- C14H17ClN2OS2 (P-1, #2): r2SCAN+rVV10 hull distance 186 meV/atom, atomisation energy per atom 4.66 eV/atom, calculated density 1.51 g/cm³